Pnma Sb2Se3(101) on Fd-3m Ge(110), fit 3 by r²SCAN+rVV10 → interface separation energy 0.844 J m-2, minimum interfacial distance 2.47 Å, interfacial dipole energy 0.254 eV
I-42d SiO2(110) on Pmc21 InGaN2(010) [wurtzite (10-10)] by r²SCAN+rVV10 → minimum interfacial distance 1.71 Å
tetragonal AlCdLiP2 (P-4m2, no. 115) by DFT-r2SCAN → average volume per atom 19.2 Å^3/atom
trigonal DyCaNaF6 (P3, no. 143) by r²SCAN shifted to the HSE06 gap → n_∞ 1.50, electronic contribution to the dielectric constant 2.25, refractive index at 589 nm 1.51, optical birefringence (λ → ∞) 0.010, double refraction for 589 nm light 0.010, Abbe number 100
Mg3BN3 (P4/mmm) by DFT-PBEsol → computed E_g 0.18 eV
rhombohedral AlSc2Y2N5 (R-3m, no. 166) by evGW0@r²SCAN → computed E_g 0.96 eV
orthorhombic AlWNb (Imma, no. 74) by vdW-DF-cx (remark: without LO-TO splitting) → highest Γ-point phonon frequency 531 cm-1
rhombohedral Sn2CdAs2 (R-3m, no. 166) by r²SCAN+rVV10 (remark: with spin-orbit coupling) → E_compound − E_competing phases 43 meV/atom
orthorhombic AlGaN2 (Pmc21, no. 26) by DFT-r2SCAN → powder SHG coefficient 0.98 pm/V, maximum SHG coefficient d for parallel pump and harmonic polarizations 1.35 pm/V, Miller δ 0.019 pm/V
monoclinic VCrNaSe4 (Pm, no. 6) by DFT-r2SCAN → E_form -0.96 eV/atom
tetragonal MgSrSbF (P4/nmm, no. 129), temp. 600 K by DFT-r2SCAN → third- to second-order force ratio F_3/F_2 in percent at classical thermal displacements 28, percent 4-phonon contribution to τ⁻¹ of heat-carrying phonons 17, wave-like tunneling share of κ_L in percent 10
monoclinic TiSr2KCl8 (P2/m, no. 10) by r²SCAN+U+rVV10 shifted to the HSE06 gap → direct absorption onset at α = 1 μm⁻¹ 4.47 eV, computed absorption onset relative to the band gap 1.68 eV, direct absorption onset at α = 10 μm⁻¹ 4.91 eV, coefficient of direct absorption for 589 nm light 0.00 per μm, photovoltaic efficiency limit of a 0.5 μm film from direct optical transitions 0.0 %